Simulation summary

Q: What does DFT (r2SCAN) give for La4S7 (I-42m)?
A: The interband ε2 at 0.5 eV is 0.90, the interband ε2 at 0.75 eV is 0.28, the interband ε2 at 1 eV is 0.19, the interband ε2 at 1.25 eV is 0.27, the interband ε2 at 1.5 eV is 0.38 and the interband ε2 at 2 eV is 0.54.

Q: What does v2-sregTM give for Ba2CoZnO2S2 (P3m1) (+3.6% biaxial strain in the (0001) plane) (remark: doubtful)?
A: The effective mass of electrons is 2.76 m₀.

Task: estimate the hybrid DFT (HSE06) result for sodium replacing tin (NaSn) in Ti3Sn (Pm-3m) (1 of 8 replaced).
Answer: mean density of states in a window of roughly ±0.4 eV centred on EF 0.862 states/eV per atom

Task: estimate the DFT (r2SCAN) result for Gd3Au4Al2 (C2/m).
Answer: n(Gd 5d) per atom summed over filled states 2.2, occupied Gd 5d band center relative to the Fermi level -2.66 eV, n(Gd 4f) per atom summed over filled states 7.1, occupied Gd 4f band center relative to the Fermi level -5.63 eV, n(Au 5d) per atom summed over filled states 9.5 and occupied Au 5d band center relative to the Fermi level -5.17 eV